Computed values

compound	symmetry	theory	result
Pt2Cd3InZn2	I4mm	PET-MAD-S 1.6 (machine-learned potential)	conventional cell volume 281.9 Å³; number of atoms in the cell 16
Ba3Mg4Ru2	I4/mcm	r2SCAN+rVV10	conventional cell volume (36 atoms) 1096 Å³
CaBe2Sb2	P-3m1	PET-OMAD-S (machine-learned potential)	conventional cell volume 107.3 Å³; number of formula units Z 1; volume per atom 21.47 Å³
SnGe2Se3	P-3m1	PBEsol	conventional cell volume (Z = 1) 143.0 Å³
Ag2Cu3CoSn2	Pm	PET-OMat-S (machine-learned potential)	conventional cell volume (Z = 1) 126.4 Å³
BeB2ON2	Cmc21	r2SCAN	conventional cell volume (24 atoms) 150.5 Å³; volume per atom 6.270 Å³
Ba3Nb2TiO9	P-3m1	PBEsol	conventional cell volume 197.8 Å³; number of atoms in the cell 15
TiMoH	Cm	PET-OMat-S (machine-learned potential)	conventional cell volume 68.93 Å³; number of formula units Z 2
KCuAsO4	Cc	r2SCAN	conventional cell volume 408.0 Å³; number of atoms in the cell 28; volume per atom 14.57 Å³
Sc4In3Ge	Pmm2	r2SCAN	conventional cell volume (8 atoms) 183.8 Å³
RbKCd2P2	P-3m1	PBEsol	conventional cell volume (6 atoms) 169.4 Å³; volume per atom 28.23 Å³
LaYbSe2S	Cmc21	PBEsol	conventional cell volume 498.4 Å³; number of formula units Z 4
Cu3Au-type PdAu3	-	PET-OMAD-S (machine-learned potential)	conventional cell volume 65.05 Å³; number of formula units Z 1
IrB2	Pmmn	HSE06	conventional cell volume 56.35 Å³; number of formula units Z 2
Cd4SSe2Te	P3m1	Stillinger-Weber (force field)	conventional cell volume 454.1 Å³; number of formula units Z 2
YSc6Te8	Fm-3m	r2SCAN+rVV10	conventional cell volume 1609 Å³; number of formula units Z 4; volume per atom 26.81 Å³
MnFeAl	P4/nmm	r2SCAN	conventional cell volume 80.34 Å³; number of formula units Z 2; volume per atom 13.39 Å³
Hf2ZrTiSi4	Pm	SevenNet-0 (machine-learned potential)	conventional cell volume 134.7 Å³; number of formula units Z 1; volume per atom 16.84 Å³
Gd2Ir3Ga	R-3m	r2SCAN	conventional cell volume (hexagonal axes, Z = 3) 324.5 Å³
KBO2	I-42d	r2SCAN	conventional cell volume (16 atoms) 160.0 Å³
Na2Ag2SeTe	P-6m2	PBEsol	conventional cell volume 142.1 Å³; number of atoms in the cell 6; volume per atom 23.69 Å³
NbZr2CN2	Imm2	TM	conventional cell volume 141.7 Å³; number of formula units Z 2; volume per atom 11.81 Å³
B8 BaO	-	BEEF-vdW	conventional cell volume (Z = 2) 85.09 Å³
Mn4GaGe3	R3	SevenNet-l3i5 (machine-learned potential)	conventional cell volume (hexagonal axes, 24 atoms) 326.4 Å³